DFT results

r²SCAN run on SrZnAsH (P3m1) finished: energy above hull (E_hull) = 0.0 meV/atom, E_coh = 2.97 eV per atom, ρ = 5.12 g/cm^3
r²SCAN+rVV10 run on PaRb₅Se₅ (#12) finished: energy above hull (E_hull) = 63 meV/atom, E_coh = 3.67 eV per atom, ρ = 4.19 g/cm^3, formation enthalpy with spin-orbit coupling = -1.444 eV per atom
r²SCAN run on GeO₅SbY (#61) finished: energy above hull (E_hull) = 0.0 meV/atom, E_coh = 5.50 eV per atom, ρ = 5.47 g/cm^3, formation enthalpy with spin-orbit coupling = -2.398 eV per atom
r²SCAN+U+rVV10 run on Rb2BaMnI6 (R-3) finished: energy above hull (E_hull) = 66 meV/atom, ρ = 4.13 g/cm^3, formation enthalpy with spin-orbit coupling = -1.494 eV per atom
r²SCAN+U run on B₂CaO₆V (#2) finished: energy above hull (E_hull) = 38 meV/atom, ρ = 3.37 g/cm^3
r²SCAN+U run on quadruple perovskite Cu₃Fe₄LuO₁₂ finished: energy above hull (E_hull) = 66 meV/atom, ρ = 6.52 g/cm^3
r²SCAN run on Ac₂BiK₃O₆ (#12) finished: energy above hull (E_hull) = 63 meV/atom, E_coh = 4.74 eV per atom, ρ = 6.33 g/cm^3, formation enthalpy with spin-orbit coupling = -2.286 eV per atom
r²SCAN+U run on NaMn2AsO6 (R3) finished: energy above hull (E_hull) = 45 meV/atom, ρ = 4.77 g/cm^3